{"formula": "tetragonal Pd2AlCu", "sg": "P4/mmm, no. 123", "case": "superlattice period 1 + 1", "xc": "DFT-HSE06", "ΔHf [eV/atom]": -0.76}
{"formula": "trigonal GaSiAsSe", "sg": "P3m1, no. 156", "xc": "r²SCAN+rVV10", "ΔHf [eV/atom]": -0.37}
{"formula": "tetragonal Cu4Au5Zn4", "sg": "I4/m, no. 87", "xc": "DFT-r2SCAN", "ΔHf [eV/atom]": -0.14}
{"formula": "tetragonal LaSc2Zr", "sg": "P4/mmm, no. 123", "xc": "DFT-r2SCAN", "ΔHf [eV/atom]": 0.08}
{"formula": "CaLa9Cr5Ti5O30", "sg": "P1", "xc": "r²SCAN+U", "ΔHf [eV/atom]": -3.37}
{"formula": "orthorhombic ScPdAg", "sg": "Cmcm, no. 63", "xc": "vdW-DF-cx", "ΔHf [eV/atom]": -0.64}
{"formula": "trigonal La3Al8C8", "sg": "P-3m1, no. 164", "xc": "DFT-r2SCAN", "ΔHf [eV/atom]": -0.23}
{"formula": "orthorhombic Al2SnO5", "sg": "Pnnm, no. 58", "xc": "DFT-r2SCAN", "ΔHf [eV/atom]": -2.54}
{"formula": "hexagonal Pd2SbTe", "sg": "P-6m2, no. 187", "xc": "DFT-r2SCAN", "ΔHf [eV/atom]": -0.40}
{"formula": "orthorhombic Mo5Si", "sg": "Cmmm, no. 65", "xc": "DFT-HSE06", "ΔHf [eV/atom]": -0.04}
{"formula": "tetragonal HgAg2SiTe4", "sg": "I-42m, no. 121", "xc": "PET-OMat-S+D3(BJ) (machine-learned potential)", "ΔHf [eV/atom]": -0.03}
{"formula": "orthorhombic LiTlBr2", "sg": "Cmcm, no. 63", "xc": "SevenNet-l3i5 (machine-learned potential)", "ΔHf [eV/atom]": -1.28}
{"formula": "RhPt2Cu", "sg": "I4/mmm", "xc": "DFT-r2SCAN", "ΔHf [eV/atom]": -0.09}
{"formula": "orthorhombic Li2BaPH", "sg": "Cmcm, no. 63", "xc": "DFT-r2SCAN", "ΔHf [eV/atom]": -0.88}
{"formula": "La4SbAs2S", "sg": "Imma", "xc": "r²SCAN+rVV10", "ΔHf [eV/atom]": -1.90}
{"formula": "triclinic C4H4BI3N2", "sg": "P-1, no. 2", "xc": "r²SCAN+rVV10", "ΔHf [eV/atom]": -0.16}